[TPSS] rhombohedral PbCdSe2 (R-3m, rhombohedral): volume of the unit cell (hexagonal axes, Z = 3) = 315.3 Å³, volume per atom = 26.27 Å³
[r2SCAN+rVV10] tetragonal KLiSe2 (I-42d, tetragonal): unit cell volume = 450.1 Å³, number of atoms in the cell = 16
[PET-MAD-S 1.6 (machine-learned potential)] hexagonal Tc2N (P63/mmc, hexagonal): cell volume = 67.40 Å³, number of atoms in the cell = 6
[GGA-PBEsol] tetragonal LaScAl2O6 (I-42m, tetragonal): unit cell volume (20 atoms) = 202.1 Å³